First-principles data

Within AM05, Rb3NiH6 [Fm-3m] is found to have a conventional cell volume (Z = 4) of 656.0 Å³ and a volume per atom of 16.40 Å³. CaIr2GaSi [P4/nmm] was studied in r2SCAN, where its unit-cell volume equals 172.3 Å³ and its number of formula units Z equals 2.